First-principles data

Formula & Symmetry & Method & Result \\
\hline
ThSi2-type GdSi2 & - & r²SCAN & unit cell volume 233.2 Å³; number of formula units Z 4; volume per atom 19.43 Å³ \\
CsRbPt & Pnma & r²SCAN & unit cell volume 455.0 Å³; number of atoms in the cell 12 \\
CsKNa2Se2 & P4mm & HSE & conventional cell volume 190.9 Å³; number of formula units Z 1 \\
W2MoTeO12 & P1 & GGA-PBEsol & unit cell volume 212.8 Å³; number of formula units Z 1 \\
IrPt4Al5 & P4/mmm & HSEsol & unit-cell volume (Z = 1) 139.3 Å³ \\
AgSn2SbSe4 & P2/m & r²SCAN+rVV10 & volume of the conventional unit cell 199.3 Å³; number of formula units Z 1; volume per atom 24.91 Å³ \\
CsRbHgTe & P4222 & r²SCAN & cell volume V 686.3 Å³; number of atoms in the cell 16 \\
Ta5Ni2 & I4/mmm & SevenNet-0 (machine-learned potential) & cell volume V (Z = 2) 225.7 Å³; volume per atom 16.12 Å³ \\
Rb2Li2ThO4 & C2/m & GGA-PBEsol & unit cell volume 285.4 Å³; number of formula units Z 2 \\
Ga2Al2SbPAs2 & C2 & r²SCAN & cell volume 378.0 Å³; number of atoms in the cell 16 \\
Sc4C2SbAs & P-6m2 & MS-PBEl & volume of the conventional unit cell (8 atoms) 139.4 Å³ \\
AgCu2Bi4 & R-3m & GGA-PBEsol & unit-cell volume (hexagonal axes, 21 atoms) 501.6 Å³ \\